GdGaO3(100) (Pnma) deposited on ZnTe(110) (F-43m) / r2SCAN+rVV10 with HSE06 band edges (remark: 4f levels left out) / valence offset (film less substrate) -3.10 eV / conduction offset (film less substrate) 0.69 eV
CaS(100) (Fm-3m) deposited on AgAuF4(100) (I4/mcm) / r2SCAN+rVV10 with HSE06 band edges / valence offset (film less substrate) 1.39 eV / conduction offset (film less substrate) 2.48 eV
LaAlO3(110) (Pm-3m) deposited on SiO2(10-10) (P3221) / r2SCAN+rVV10 with HSE06 band edges / valence offset (film less substrate) 1.81 eV / conduction offset (film less substrate) -1.18 eV; vs measured: the interface of SiO2 with LaAlO3: valence band offset = 2.5 eV (LaAlO3's edge is the higher)
HfO2(100) (Pca21) deposited on GeS(001) (Pnma) / r2SCAN+rVV10 with HSE06 band edges / valence offset (film less substrate) -2.86 eV / conduction offset (film less substrate) 1.49 eV